PET-OMat-S (machine-learned potential) run on FePO3 (R3m) finished: unit cell volume (hexagonal axes, 15 atoms) = 203.3 Å³
r2SCAN+rVV10 run on Br6 Cu1 Hg1 Tl2 (C2/m) finished: unit cell volume (Z = 2) = 611.0 Å³
r2SCAN meta-GGA run on ZrSe₃ (zirconium triselenide) (P2₁/m) finished: cell volume (Z = 2) = 200.2 Å³
r2SCAN meta-GGA run on Mo1 Ta10 W1 (P1̄) finished: unit-cell volume = 211.4 Å³, number of formula units Z = 1
PET-OMat-S (machine-learned potential) run on Mo1 Ta2 Ti1 (P4/mmm) finished: unit cell volume = 69.07 Å³, number of formula units Z = 1
r2SCAN+D3(BJ)-ATM run on Ba4 Ga1 Hg3 (Pmm2) finished: unit cell volume (Z = 1) = 292.0 Å³
r2SCAN meta-GGA run on Y2TeO6 (P21/c) finished: unit cell volume (Z = 2) = 250.7 Å³, volume per atom = 13.93 Å³
MACE-MPA-0 (machine-learned potential) run on Ge2ZrTiO6 (Fm-3m) finished: unit-cell volume = 521.2 Å³, number of formula units Z = 4
GAM run on Ca1 Ga2 Ge1 Pd1 (I4mm) finished: unit cell volume = 200.9 Å³, number of atoms in the cell = 10, volume per atom = 20.09 Å³
r2SCAN meta-GGA run on Cu1 In1 Sn4 (C2/c) finished: cell volume = 595.9 Å³, number of atoms in the cell = 24
PBE+D3(BJ) run on Ag4 As1 F1 (R3̄m) finished: cell volume (hexagonal axes) = 309.0 Å³, number of atoms in the cell = 18
r2SCAN+U run on triclinic bismuth nickelate finished: unit cell volume (Z = 4) = 236.6 Å³, volume per atom = 11.83 Å³
DFT (PBEsol) run on Ni2 Si2 Zr1 (I4/mmm) finished: cell volume V (Z = 2) = 134.2 Å³
EAM (force field) run on alpha′-CoFe finished: volume of the conventional unit cell (2 atoms) = 22.74 Å³, volume per atom = 11.37 Å³
r2SCAN+rVV10 run on Hf5 Se12 Sn2 (R3̄m) finished: cell volume (hexagonal axes, 57 atoms) = 1512 Å³
r2SCAN+U+rVV10 run on distorted infinite-layer CaFeO₂ finished: volume of the unit cell = 101.0 Å³, number of atoms in the cell = 8